## monoclinic Ge2BiSb3Te8 in Pm
DFT (PBEsol) results
unit cell volume: 412.2 Å³
number of formula units Z: 1